Simulation summary

1. Sr3MgFe2O9 (P-3m1), -3% biaxial strain in the (0001) plane: r²SCAN me* 0.61 m_e
2. tetragonal ordered W0.625Mo0.375 (P4/mmm), (110) face, 8.9 Å film: r2SCAN+SOC work function Φ 4.80 eV
3. orthorhombic K3GaSiO5 (Pna21): HSE06 calculated energy band gap 5.09 eV
4. hexagonal Y10NiZn3 (P63/mmc): r²SCAN mean net atomic charge of Ni from Bader analysis -2.75 e, mean net atomic charge of Zn from Bader analysis -1.99 e
5. monoclinic C9H6CoN6O2 (C2/m): r2SCAN+rVV10 band-gap shift per unit pressure -3.3 meV/GPa, calculated dE_g/d ln V 0.05 eV, calculated slope of the minimum direct gap vs. ln(V/V0) 0.19 eV, logarithmic volume derivative of the magnetic moment 0.05, inverse volume compressibility 15.1 GPa
6. orthorhombic AgBiSBr2 (Cmcm): r2SCAN shifted to the HSE06 gap+SOC static refractive index n(0) 2.87, ion-clamped dielectric constant 8.23, RI at 589 nm 3.30, long-wavelength refractive-index anisotropy 0.154, 589 nm birefringence 0.316, direct optical absorption onset E_onset at 1 μm⁻¹ 1.30 eV
7. rhombohedral RbNpSe2 (R-3m): r2SCAN+rVV10 shifted to the HSE06 gap calculated absorption onset energy minus bandgap 0.29 eV, direct optical absorption onset E_onset at 10 μm⁻¹ 1.99 eV, ideal PCE at 0.5 μm absorber thickness (direct transitions only) 23.0 %
8. monoclinic Ca6AgIn5 (P2/m): r²SCAN unscreened intraband plasma energy 5.14 eV, minimum Drude plasma frequency over polarization directions 4.77 eV, energy of the lowest plasmon mode 10.55 eV, negative of the ratio of the real to the imaginary part of the permittivity at 633 nm 0.58, solar-weighted absorptance of an optically thick sample 33 %, luminous transmittance of a 10 nm thick film 36 %